compound & space group & method & superconducting temperature at other mu star (0.10) [K] & superconducting temperature at other mu star (0.16) [K] \\
\hline
BaRuP & P4/nmm & r2SCAN & 0.00 & 0.00 \\
Sc3Rh4In & R-3m, no. 166 & r2SCAN & 0.00 & 0.00 \\